r²SCAN+rVV10 predicts that TiF4 [P21/c] has a vibrational free energy (50 K) of 60 meV/atom, a vibrational free energy (100 K) of 58 meV/atom, a vibrational free energy (200 K) of 46 meV/atom, a vibrational free energy (298 K) of 26 meV/atom, a vibrational free energy (600 K) of -71 meV/atom and a vibrational free energy (1000 K) of -257 meV/atom.
r²SCAN+rVV10 gives HfS3(001) with a GaSb(110) overlayer, fit 2 a work of separation of 0.223 J/m², a shortest distance across of 3.49 Å and an interface dipole of -0.181 eV.